DFT results

IrCoGe (P4/nmm) | r2SCAN meta-GGA | cell volume: 80.38 Å³ | number of formula units Z: 2